r²SCAN+SOC predicts that MnCu<sub>3</sub>Te<sub>2</sub>S<sub>2</sub> (Cmm2, #35) has a μ<sub>orb</sub> of Mn (spins ∥ b) of 0.075 Bohr magnetons. DFT (r2SCAN) gives Zn<sub>3</sub>Pt<sub>2</sub>Pd (P4/mmm, #123) an electron-phonon coupling strength of 0.16, a partial λ of the lowest three phonon branches relative to λ<sub>tot</sub> of 38 %, a superconducting transition temperature of 0.00 K, a superconducting Tc from anisotropic theory of 0.00 K, a γ (with electron-phonon mass enhancement) of 3.3 mJ/(K² mol of formula units) and a N(E<sub>F</sub>) for both spins of 0.20 per eV per atom. DFT (r2SCAN) predicts that Ba4CeIr3O12 (C2/m) has a density of states at the Fermi level of 0.33 per eV per atom. DFT (r2SCAN) gives Al<sub>2</sub>PdZr (Cmcm, #63) a maximum ρλ over the transport axes of 21.3 ×10⁻¹⁶ Ω m². DFT (r2SCAN) gives Al<sub>2</sub>CoZr<sub>6</sub> (P-62m, #189) a magnetic moment at the Co site of 0.11 Bohr magnetons. r²SCAN+U predicts that MoSrTlF<sub>6</sub> (P-31c, #163) has a magnetic moment at the Mo site of 1.76 Bohr magnetons and a magnetic moment at the F site of 0.03 Bohr magnetons. DFT (r2SCAN) predicts that Zn<sub>6</sub>Rh<sub>3</sub>Ni (P2<sub>1</sub>/m, #11) has a Ni 3d PDOS at E<sub>F</sub> (states/eV/Ni atom) of 0.42, a Rh 4d PDOS at E<sub>F</sub> (states/eV/Rh atom) of 0.40 and a Zn 3d PDOS at E<sub>F</sub> (states/eV/Zn atom) of 0.010. DFT (r2SCAN) gives Al<sub>3</sub>ScY<sub>5</sub> (P-62m, #189) a formation energy of -0.32 eV/atom. hybrid DFT (HSE06) predicts that HgTl<sub>2</sub>SiSe<sub>4</sub> (I-42m, #121) (sheared by +1.2% between the [110] and [001] axes) has a frequency of the lowest Γ-point optical mode (negative values denote imaginary frequencies) of 14.17 1/cm. r²SCAN with HSE06 band edges gives the S<sub>Ga</sub> defect in monoclinic gallium sesquisulfide (Cc, #9) (4a site at (0, 0.07, 0)) (remark: further charges may be stable) an E(0/-) - E<sub>VBM</sub> of 1.01 eV, an E<sub>CBM</sub> - E(0/-) of 1.94 eV, an E(-/3-) - E<sub>VBM</sub> of 2.08 eV and an E<sub>CBM</sub> - E(-/3-) of 0.86 eV. DFT (r2SCAN) predicts that lutetium scandate (LuScO<sub>3</sub>) (P6<sub>3</sub>cm, #185) has a highest polar longitudinal optical phonon frequency of 709 1/cm. r²SCAN+rVV10 predicts that C<sub>14</sub>H<sub>24</sub>N<sub>6</sub>Rb<sub>2</sub> (P-1, #2) has a conduction-band effective mass of 9.80 mₑ. DFT (r2SCAN) gives TiNiSrS<sub>3</sub> (P2<sub>1</sub>/m, #11) an elastic constant C<sub>11</sub> of 95.1 GPa, an elastic constant C<sub>12</sub> of 43.5 GPa, an elastic constant C<sub>13</sub> of 55.7 GPa, an elastic constant C<sub>22</sub> of 153 GPa, an elastic constant C<sub>23</sub> of 43.5 GPa and an elastic constant C<sub>33</sub> of 129 GPa. hybrid DFT (HSE06) predicts that UH2Cl2 (R-3m) has a calculated minimum direct energy gap of 2.71 eV. DFT-PBEsol predicts that Ni<sub>5</sub>Fe<sub>4</sub>Mn (P4/m, #83) has a calculated bandgap energy of 0.00 eV. DFT (r2SCAN) gives PbAgBr<sub>3</sub> (Pm, #6) (biaxially strained by +2.4% in the (001) plane) a frequency of the lowest Γ-point optical mode (negative values denote imaginary frequencies) of 19.52 1/cm, an average electronic part of the relative permittivity of 3.976 and a n<sub>∞</sub> (orientational average) of 1.994. DFT (r2SCAN) predicts that PuSrGe (P4/nmm, #129) has a free-carrier plasma frequency of 1.72 eV, an rms band velocity at the Fermi level of 1.88 ×10⁵ m/s, a bulk resistivity × electron mean free path of 36.1 ×10⁻¹⁶ Ω m², a smallest principal plasma frequency of 1.01 eV, a maximum plasma energy ħω_p of 1.98 eV and a ρλ along the most favorable axis of 28.0 ×10⁻¹⁶ Ω m². r²SCAN+rVV10 with HSE06 band edges predicts that a bilayer with HfSeS on top of PtS<sub>2</sub> (remark: this method failed a lab check: barrier for holes) has a ΔE<sub>v</sub> (bottom layer relative to the top layer) of -0.756 eV. r²SCAN with HSE06 band edges gives the P<sub>Ge</sub> defect in Ge<sub>3</sub>Si<sub>13</sub> (P1, #1) (1a site at (0, 0, 0)) (remark: further charges may be stable) an E(+/0) - E<sub>VBM</sub> of 1.08 eV and an E<sub>CBM</sub> - E(+/0) of 0.03 eV. SevenNet-0+D3(BJ) (machine-learned potential) gives Sr<sub>2</sub>Ca<sub>2</sub>PBiO (I4mm, #107) a frequency of the lowest Γ-point optical mode (negative values denote imaginary frequencies) of 56.72 1/cm. r²SCAN+rVV10 gives Ca2Ag2BiSb (Pm) an average Bader volume of Ca of 14.5 Å3, an average Bader volume of Ag of 24.8 Å3, an average Bader volume of Bi of 40.9 Å3 and an average Bader volume of Sb of 39.3 Å3. DFT (r2SCAN) predicts that the Va<sub>V</sub><sup>0</sup> defect in Al<sub>2</sub>Cu<sub>5</sub>V (Pmmm, #47) (32-atom supercell) has a mean outward NN displacement Δr around the defect of -0.179 Å and a maximum host-atom displacement Δr<sub>max</sub> of 0.202 Å. r²SCAN+SOC gives ZnCoTi (P4mm, #99) a spin part of the magnetisation of 0.13 T. hybrid DFT (HSE06) gives K2Sn(SO4)2 (R-3m) a calculated bandgap energy of 5.23 eV. DFT (r2SCAN) gives Ir<sub>2</sub>BaO<sub>6</sub> (P-31m, #162) (remark: may be too low, without LO-TO splitting) a max. phonon frequency of 681 1/cm. r²SCAN+rVV10 gives the PdHg (111)/Ga<sub>3</sub>PO<sub>7</sub> (11-20) interface a smallest cross-interface atomic separation of 2.21 Å and a dipole potential step across the interface of -1.03 eV. hybrid DFT (HSE06) predicts that GaIrHfMg (F-43m, #216) has a calculated bandgap energy of 0.00 eV. r²SCAN with HSE06 band edges predicts that the V<sub>Sr</sub> defect in orthorhombic perovskite strontium hafnate (Pnma, #62) has an unpaired-spin count for q = +2 of 0.00, an unpaired-spin count for q = +1 of 1, an unpaired-spin count for q = 0 of 0.00, an unpaired-spin count for q = -1 of 1 and an unpaired-spin count for q = -2 of 0.00. DFT (r2SCAN) gives chrysoberyl (beryllium aluminum oxide) an E above hull of 0.0 meV/atom, an atomisation energy per atom of 6.42 eV/atom and a volumetric mass density of 3.71 g/cm^3. In experiments on it, the density is 3.76 g/cm³ (orthorhombic, theoretical density). r²SCAN+rVV10 predicts that NbRb<sub>2</sub>Br<sub>8</sub> (C2/m, #12) has a calculated bandgap energy of 0.00 eV. r²SCAN+rVV10 gives the V<sub>Sb</sub><sup>0</sup> defect in stibnite antimony(III) sulfide (Pnma, #62) (Wyckoff position 4c at (0.03, 0.25, 0.17), Sb-rich limit) a defect formation energy (no ionic relaxation) of 4.09 eV and a ΔM<sub>tot</sub> of 1 Bohr magnetons. r²SCAN+rVV10 gives CaBiO<sub>5</sub>N (Imm2, #44) an average Bader volume of Ca of 14.4 Å3, an average Bader volume of Bi of 19.5 Å3, an average Bader volume of N of 6.2 Å3 and an average Bader volume of O of 15.1 Å3.